CuAu-ordered GaSb0.5As0.5 (P-4m2, tetragonal) / r2SCAN+rVV10 / heat capacity at constant volume (50 K): 15.8 J/(mol K) / heat capacity at constant volume (100 K): 31.8 J/(mol K) / heat capacity at constant volume (200 K): 43.8 J/(mol K) / heat capacity at constant volume (298 K): 47.0 J/(mol K) / heat capacity at constant volume (600 K): 49.2 J/(mol K) / heat capacity at constant volume (1000 K): 49.6 J/(mol K)
Cs3MnCl5 (I4/mcm) / r2SCAN+U+rVV10 / heat capacity at constant volume (50 K): 127.8 J/(mol K) / heat capacity at constant volume (100 K): 179.1 J/(mol K) / heat capacity at constant volume (200 K): 208.8 J/(mol K) / heat capacity at constant volume (298 K): 216.9 J/(mol K) / heat capacity at constant volume (600 K): 222.3 J/(mol K) / heat capacity at constant volume (1000 K): 224.1 J/(mol K)
orthorhombic AgLaSrSe3 (Pnma, orthorhombic) / r2SCAN+rVV10 / heat capacity at constant volume (50 K): 69.6 J/(mol K) / heat capacity at constant volume (100 K): 118.2 J/(mol K) / heat capacity at constant volume (200 K): 140.4 J/(mol K) / heat capacity at constant volume (298 K): 145.2 J/(mol K) / heat capacity at constant volume (600 K): 148.8 J/(mol K) / heat capacity at constant volume (1000 K): 149.4 J/(mol K)
orthorhombic Ti2S (Pnnm, orthorhombic) / r²SCAN / heat capacity at constant volume (50 K): 5.7 J/(mol K) / heat capacity at constant volume (100 K): 27.9 J/(mol K) / heat capacity at constant volume (200 K): 55.5 J/(mol K) / heat capacity at constant volume (298 K): 64.8 J/(mol K) / heat capacity at constant volume (600 K): 72.3 J/(mol K) / heat capacity at constant volume (1000 K): 73.8 J/(mol K)
monoclinic Mg2Se3O8 (C2/c, monoclinic) / r²SCAN / heat capacity at constant volume (50 K): 40 J/(mol K) / heat capacity at constant volume (100 K): 101 J/(mol K) / heat capacity at constant volume (200 K): 191 J/(mol K) / heat capacity at constant volume (298 K): 240 J/(mol K) / heat capacity at constant volume (600 K): 296 J/(mol K) / heat capacity at constant volume (1000 K): 313 J/(mol K)
tetragonal Sr5As2OS (P4/mmm, tetragonal) / r2SCAN+rVV10 / heat capacity at constant volume (50 K): 99.0 J/(mol K) / heat capacity at constant volume (100 K): 162.9 J/(mol K) / heat capacity at constant volume (200 K): 200.7 J/(mol K) / heat capacity at constant volume (298 K): 212.4 J/(mol K) / heat capacity at constant volume (600 K): 221.4 J/(mol K) / heat capacity at constant volume (1000 K): 223.2 J/(mol K)
orthorhombic AuNiAgO4 (Imma, orthorhombic) / r2SCAN+U / heat capacity at constant volume (50 K): 30.1 J/(mol K) / heat capacity at constant volume (100 K): 64.4 J/(mol K) / heat capacity at constant volume (200 K): 116.2 J/(mol K) / heat capacity at constant volume (298 K): 142.1 J/(mol K) / heat capacity at constant volume (600 K): 165.2 J/(mol K) / heat capacity at constant volume (1000 K): 170.8 J/(mol K)
rhombohedral Ga2Mg3Se6 (R3, rhombohedral) / r2SCAN+rVV10 / heat capacity at constant volume (50 K): 87 J/(mol K) / heat capacity at constant volume (100 K): 165 J/(mol K) / heat capacity at constant volume (200 K): 233 J/(mol K) / heat capacity at constant volume (298 K): 254 J/(mol K) / heat capacity at constant volume (600 K): 270 J/(mol K) / heat capacity at constant volume (1000 K): 273 J/(mol K)